First-principles data

r2SCAN gives the Sc-Cu-Zn compound Sc2CuZn2 (space group C2/m, #12) a mean Bader atomic volume of scandium of 12.4 Å³, a mean Bader atomic volume of copper of 19.6 Å³ and a mean Bader atomic volume of zinc of 21.6 Å³.

r2SCAN predicts that La6CoSn2 (space group Fm-3m) has a mean Bader atomic volume of lanthanum of 27.6 Å³, a mean Bader atomic volume of cobalt of 19.9 Å³ and a mean Bader atomic volume of tin of 46.5 Å³.

r2SCAN predicts that scandium hafnium palladium silicide (ScHfPd4Si2) (space group Amm2, #38) has a mean Bader atomic volume of scandium of 10.7 Å³, a mean Bader atomic volume of hafnium of 13.8 Å³, a mean Bader atomic volume of palladium of 19.0 Å³ and a mean Bader atomic volume of silicon of 13.1 Å³.

r2SCAN predicts that cobalt aluminum silicide (Co6AlSi) (space group P4/mmm, #123) has a mean Bader atomic volume of cobalt of 11.9 Å³, a mean Bader atomic volume of aluminum of 5.2 Å³ and a mean Bader atomic volume of silicon of 11.3 Å³.

r2SCAN predicts that the Ca-Mg-Au compound CaMg2Au4 (space group Immm, #71) has a mean Bader atomic volume of calcium of 13.4 Å³, a mean Bader atomic volume of magnesium of 6.3 Å³ and a mean Bader atomic volume of gold of 29.1 Å³.

r2SCAN predicts that LaMnNiSi2 (space group I-4m2) has a mean Bader atomic volume of lanthanum of 20.6 Å³, a mean Bader atomic volume of manganese of 13.2 Å³, a mean Bader atomic volume of nickel of 14.9 Å³ and a mean Bader atomic volume of silicon of 19.0 Å³.

r2SCAN+U gives SrNiP2O7 (space group P2_1/c, #14) a mean Bader atomic volume of strontium of 16.7 Å³, a mean Bader atomic volume of nickel of 10.0 Å³, a mean Bader atomic volume of phosphorus of 2.8 Å³ and a mean Bader atomic volume of oxygen of 15.1 Å³.

r2SCAN predicts that the La-Pd-Cu-Zn compound La2Pd4CuZn3 (space group P-4m2, #115) has a mean Bader atomic volume of lanthanum of 22.0 Å³, a mean Bader atomic volume of palladium of 21.5 Å³, a mean Bader atomic volume of copper of 15.3 Å³ and a mean Bader atomic volume of zinc of 14.9 Å³.

r2SCAN predicts that magnesium nickel silicide (MgNi3Si6) (space group R-3m, #166) has a mean Bader atomic volume of magnesium of 6.5 Å³, a mean Bader atomic volume of nickel of 14.1 Å³ and a mean Bader atomic volume of silicon of 15.4 Å³.

r2SCAN+rVV10 predicts that strontium silver antimonide (SrAg3Sb2) (space group C2/m, #12) has a mean Bader atomic volume of strontium of 20.5 Å³, a mean Bader atomic volume of silver of 20.5 Å³ and a mean Bader atomic volume of antimony of 32.0 Å³.

r2SCAN+rVV10 gives cobalt vanadium sulfide (Co2VS3) (space group P2_1/m, #11) a mean Bader atomic volume of cobalt of 11.3 Å³, a mean Bader atomic volume of vanadium of 9.4 Å³ and a mean Bader atomic volume of sulfur of 23.2 Å³.

r2SCAN predicts that hafnium zirconium tantalum nitride (Hf2Zr3TaN6) (space group C2/m, #12) has a mean Bader atomic volume of hafnium of 10.7 Å³, a mean Bader atomic volume of zirconium of 11.6 Å³, a mean Bader atomic volume of tantalum of 11.8 Å³ and a mean Bader atomic volume of nitrogen of 12.0 Å³.

r2SCAN gives the Zr-Os-Cu compound Zr3OsCu (space group Cmcm, #63) a mean Bader atomic volume of zirconium of 16.1 Å³, a mean Bader atomic volume of osmium of 26.9 Å³ and a mean Bader atomic volume of copper of 16.8 Å³.

r2SCAN gives the Sc-Pd-Cu compound Sc3Pd12Cu (space group P4/mmm, #123) a mean Bader atomic volume of scandium of 9.8 Å³, a mean Bader atomic volume of palladium of 17.0 Å³ and a mean Bader atomic volume of copper of 11.6 Å³.

r2SCAN predicts that the Ca-Zn-In-Al compound Ca2Zn3InAl4 (space group P-4m2, #115) has a mean Bader atomic volume of calcium of 14.7 Å³, a mean Bader atomic volume of zinc of 25.5 Å³, a mean Bader atomic volume of indium of 28.6 Å³ and a mean Bader atomic volume of aluminum of 16.9 Å³.

r2SCAN+rVV10 gives zirconium iodide (ZrI5) (space group P-1, #2) a mean Bader atomic volume of zirconium of 14.6 Å³ and a mean Bader atomic volume of iodine of 46.9 Å³.

r2SCAN+U gives strontium manganese oxide (Sr5Mn5O13) (space group P4/m, #83) a mean Bader atomic volume of strontium of 15.3 Å³, a mean Bader atomic volume of manganese of 8.7 Å³ and a mean Bader atomic volume of oxygen of 12.5 Å³.

r2SCAN+rVV10 predicts that BaMgAgBi2 (space group I-4m2) has a mean Bader atomic volume of barium of 29.9 Å³, a mean Bader atomic volume of magnesium of 7.9 Å³, a mean Bader atomic volume of silver of 26.8 Å³ and a mean Bader atomic volume of bismuth of 43.2 Å³.

r2SCAN gives scandium palladium aluminum germanide (Sc3PdAl3Ge2) (space group P-62m, #189) a mean Bader atomic volume of scandium of 11.7 Å³, a mean Bader atomic volume of palladium of 31.7 Å³, a mean Bader atomic volume of aluminum of 10.4 Å³ and a mean Bader atomic volume of germanium of 29.6 Å³.

r2SCAN+rVV10 predicts that rubidium potassium zinc chloride (RbK2ZnCl5) (space group I4/mcm, #140) has a mean Bader atomic volume of rubidium of 27.7 Å³, a mean Bader atomic volume of potassium of 20.3 Å³, a mean Bader atomic volume of zinc of 12.2 Å³ and a mean Bader atomic volume of chlorine of 32.9 Å³.

r2SCAN+rVV10 predicts that Ge2BrCl3 (space group C2/m) has a mean Bader atomic volume of germanium of 19.2 Å³, a mean Bader atomic volume of bromine of 36.6 Å³ and a mean Bader atomic volume of chlorine of 29.8 Å³.

r2SCAN gives holmium scandium sulfide (HoScS3) (space group Pnma, #62) a mean Bader atomic volume of holmium of 15.4 Å³, a mean Bader atomic volume of scandium of 9.8 Å³ and a mean Bader atomic volume of sulfur of 26.7 Å³.

r2SCAN+rVV10 gives C2H2BrN3 (space group Pbca) a mean Bader atomic volume of carbon of 8.0 Å³, a mean Bader atomic volume of hydrogen of 3.8 Å³, a mean Bader atomic volume of nitrogen of 14.5 Å³ and a mean Bader atomic volume of bromine of 34.1 Å³.

r2SCAN gives NbNi9Sb2 (space group P4/mmm) a mean Bader atomic volume of niobium of 12.2 Å³, a mean Bader atomic volume of nickel of 11.6 Å³ and a mean Bader atomic volume of antimony of 16.6 Å³.